DFT results

Q: What does DFT-PBEsol give for SrNiSi2 (P2_1/m, #11)?
A: The cell volume V (Z = 2) is 142.3 Å³ and the volume per atom is 17.78 Å³.

Q: What does DFT-r2SCAN give for Sr2ZnN2 (I4/mmm, #139)?
A: The cell volume V (10 atoms) is 189.8 Å³.

Q: What does PET-OMAD-S (machine-learned potential) give for PbZn2PSb (P4mm, #99)?
A: The cell volume V (5 atoms) is 122.9 Å³.

Q: What does DFT-r2SCAN give for LiTaRuSn (F-43m)?
A: The cell volume V is 249.7 Å³, the number of atoms in the cell is 16 and the volume per atom is 15.61 Å³.

Task: estimate the DFT-PBEsol result for ordered Ga0.5Al0.5P (P-4m2, #115).
Answer: cell volume V 81.15 Å³ and number of atoms in the cell 4

Task: estimate the r2SCAN+rVV10 result for 2H-VTe2.
Answer: cell volume V (6 atoms) 157.0 Å³

Task: estimate the BEEF-vdW result for Pt5Al3 (Pbam, #55).
Answer: cell volume V 240.7 Å³ and number of atoms in the cell 16

Q: What does DFT-PBEsol give for CaScP (P4/nmm, #129)?
A: The cell volume V is 127.9 Å³ and the number of atoms in the cell is 6.